DFT results

crystal & space group & functional & remark & net moment [μB per formula unit] \\
\hline
Ti$_3$La$_4$O$_{12}$ & #148 & r²SCAN & - & 0.00 \\
Mn$_8$MoZr$_3$ & #1 & r²SCAN & - & 4.9 \\
arsenopyrite-type RuSbTe & - & r²SCANh & - & 0.00 \\
EuSiB$_2$O$_6$ & #148 & r²SCAN & the magnetic order is undecided & 7.0 \\
Ni$_5$Co$_7$ & #25 & r²SCAN & - & 16.10 \\
Al$_5$Ni$_2$Co$_2$Ir & #99 & MS-B86bl & another spin order may be lower & 1.36 \\
Ag18Bi5RuSe18 & P1 & r²SCAN+rVV10 & - & 0.00 \\
NbVC$_2$ & #187 & GGA-PBE & another spin order may be lower & 0.64 \\